Formula & Space group & Functional & Remark & Result \\
\hline
NaRa$_3$SbO$_6$ & R$\bar{3}$c & r2SCAN meta-GGA & - & unit cell volume (hexagonal axes, Z = 6) 1169 Å³; volume per atom 17.71 Å³ \\
cubic LaAlO$_3$ & - & PET-OMAD-S (machine-learned potential) & - & unit cell volume (Z = 1) 54.60 Å³ \\
Mg$_2$CdZnTe$_4$ (magnesium cadmium zinc telluride) & R3m & MACE-MPA-0 (machine-learned potential) & - & unit cell volume (hexagonal axes) 812.3 Å³; number of atoms in the cell 24 \\
Ga$_3$PSb$_2$ & I$\bar{4}$m2 & DFT (PBEsol) & - & unit cell volume (Z = 2) 306.1 Å³ \\
intermetallic Hf$_2$AuIn & I4/mmm & PET-OMat-S (machine-learned potential) & - & unit cell volume (8 atoms) 162.1 Å³; volume per atom 20.26 Å³ \\
CsSrCl$_3$ (cesium strontium chloride) & R$\bar{3}$c & r2SCAN+rVV10 & - & unit cell volume (hexagonal axes) 1045 Å³; number of formula units Z 6 \\
Nb$_3$Mo$_3$SnGe (niobium molybdenum tin germanide) & R3 & HSE06 hybrid DFT & - & unit cell volume (hexagonal axes) 395.7 Å³; number of atoms in the cell 24 \\
AuPTe & Cm & PET-OMat-S (machine-learned potential) & doubtful: it relaxed to a cell whose proportions differ from the given one's by over 8% & unit cell volume 147.0 Å³; number of formula units Z 2; volume per atom 24.50 Å³ \\